{"formula": "B6CeCr2", "sg": "Immm, no. 71", "xc": "PBEsol, harmonic", "ratio of upper to lower edge frequency of the lowest phonon band gap (PBEsol, 1 if no gap)": 1.04, "ZPE (PBEsol) [meV per atom]": 93.8, "S_vib (298 K, PBEsol) [J/(mol K)]": 108.9}